DFT results

V4MoSi3 (space group I4/mcm) was studied in r2SCAN, where its conventional cell volume (32 atoms) equals 424.1 Å³ and its volume per atom equals 13.25 Å³.
rhombohedral barium bismuthate was studied in HSE06, where its conventional cell volume (hexagonal axes, Z = 6) equals 493.3 Å³.
Ca2HfThBr12 (space group No. 25) was studied in r2SCAN+D3(BJ), where its conventional cell volume (16 atoms) equals 453.9 Å³.
BeMg3S4 (space group No. 215) was studied in PET-MAD-S 1.6 (machine-learned potential), where its conventional cell volume (8 atoms) equals 163.2 Å³.
Within r2SCAN, La4FeRuRh2Ge8 (space group No. 8) is found to have a conventional cell volume of 646.4 Å³ and a number of formula units Z of 2.
LaBi3O6 (space group No. 2) was studied in r2SCAN+rVV10, where its conventional cell volume equals 356.4 Å³, its number of formula units Z equals 2 and its volume per atom equals 17.82 Å³.
Within PBEsol, KSe8 (space group No. 119) (remark: doubtful: it relaxed to a cell whose proportions differ from the given one's by over 8%) is found to have a conventional cell volume (18 atoms) of 606.6 Å³.
V3CrPt4 (space group No. 139) was studied in PET-OMat-S (machine-learned potential), where its conventional cell volume (16 atoms) equals 227.6 Å³.
Within r2SCAN, Y5AsS4 (space group No. 87) is found to have a conventional cell volume (Z = 2) of 436.8 Å³.
Within EAM (force field), Co2Cu (space group No. 139) is found to have a conventional cell volume (6 atoms) of 68.16 Å³.
Within optPBE-vdW, AgSn (space group No. 11) is found to have a conventional cell volume (4 atoms) of 92.36 Å³.
Fe5Co3 (space group No. 155) was studied in r2SCAN, where its conventional cell volume (hexagonal axes) equals 277.7 Å³, its number of formula units Z equals 3 and its volume per atom equals 11.57 Å³.
MgBeSe2 (space group Pna21) was studied in r2SCANh, where its conventional cell volume (Z = 4) equals 341.1 Å³.
TaNb5C6 (space group P-62m) was studied in r2SCAN, where its conventional cell volume equals 134.4 Å³, its number of atoms in the cell equals 12 and its volume per atom equals 11.20 Å³.
Ag6GeSO8 (space group No. 141) was studied in PBEsol, where its conventional cell volume (64 atoms) equals 865.6 Å³ and its volume per atom equals 13.53 Å³.
Ba4Fe6WO16 (space group No. 5) was studied in PBE+U, where its conventional cell volume (Z = 2) equals 1057 Å³.